DFT results

According to r2SCAN+rVV10 with HSE06 band edges, the cubic aluminum arsenide (110)/monoclinic hexaindium heptasulfide (100) heterointerface has a valence-band offset (AlAs minus In6S7) of -0.816 eV and a conduction-band offset (AlAs minus In6S7) of 0.459 eV.

At the HSE06 level, P-4m2 InGaAs2(100) [zincblende (110)] on P-4m2 InGaP2(100) [zincblende (110)] (remark: not checked against measurements) shows a valence-band offset (InGaAs2 minus InGaP2) of 0.54 eV and a conduction-band offset (InGaAs2 minus InGaP2) of -0.67 eV.